DFT results

At the PET-OMat-S (machine-learned potential) level, orthorhombic Ta3SbSe16I2 (F222, No. 22) shows a unit cell volume (Z = 4) of 2617 Å³ and a volume per atom of 29.74 Å³.
At the SCAN+rVV10 level, trigonal Ga3InP2As2 (P3m1, No. 156) shows a unit cell volume of 181.0 Å³ and a number of atoms in the cell of 8.
According to r2SCAN+rVV10, FrYZnTe3 (Cmcm) has a unit cell volume (24 atoms) of 873.4 Å³.
At the DFT-HSE06 level, rhombohedral InZnAsSe (R3m, No. 160) shows a unit cell volume (hexagonal axes) of 312.8 Å³, a number of formula units Z of 3 and a volume per atom of 26.07 Å³.
According to MACE-MPA-0 (machine-learned potential), monoclinic PtPd6 (C2/m, No. 12) has a unit cell volume (Z = 2) of 216.5 Å³.
At the PET-OMat-S (machine-learned potential) level, ScInN2 (C2/m) shows a unit cell volume (16 atoms) of 196.7 Å³ and a volume per atom of 12.29 Å³.
According to DFT-PBEsol, cubic BiAuCu2 (F-43m, No. 216) has a unit cell volume (16 atoms) of 279.6 Å³.
According to DFT-r2SCAN, monoclinic RhCu2Se4 (P2/m, No. 10) has a unit cell volume (7 atoms) of 133.9 Å³ and a volume per atom of 19.13 Å³.